Computed values

We ran r2SCAN meta-GGA on BaLa5S8 (space group I-4) and found that its conventional cell volume is 694.9 Å³, its number of atoms in the cell is 28 and its volume per atom is 24.82 Å³. When NbCo4Ru (space group F-43m) is calculated with r2SCAN meta-GGA, the conventional cell volume is 295.9 Å³ and the number of atoms in the cell is 24. We ran DFT-LDA on CdNiO2 (space group P3m1) and found that its conventional cell volume (Z = 1) is 50.65 Å³ and its volume per atom is 12.66 Å³. When GdBeAlO4 (space group Pnma) is calculated with r2SCAN meta-GGA, the conventional cell volume (28 atoms) is 299.9 Å³. We ran DFT-LDA on HfZrTiTe6 (space group P3m1) and found that its conventional cell volume is 239.3 Å³ and its number of atoms in the cell is 9. We ran r2SCAN meta-GGA on HoPdCu4 (space group F-43m) and found that its conventional cell volume is 339.8 Å³ and its number of formula units Z is 4. When Hf4FeCuP2 (space group Pm) is calculated with r2SCAN meta-GGA, the conventional cell volume is 131.3 Å³ and the number of atoms in the cell is 8. We ran MACE-MPA-0 (machine-learned potential) on K2Pb2Ge2O7 (space group P-3) and found that its conventional cell volume (Z = 1) is 245.2 Å³ and its volume per atom is 18.86 Å³. We ran B3LYP on Heusler Ni2TiGa and found that its conventional cell volume (Z = 4) is 205.9 Å³. We ran r2SCAN meta-GGA on NaLuO2 (space group C2/m) and found that its conventional cell volume (56 atoms) is 715.1 Å³. We ran r2SCAN meta-GGA on Ni3Sn2Sb2 (space group C2/m) and found that its conventional cell volume is 253.6 Å³, its number of atoms in the cell is 14 and its volume per atom is 18.11 Å³. We ran r2SCAN+rVV10 on Cs2InI5 (space group I4mm) and found that its conventional cell volume (Z = 2) is 795.5 Å³.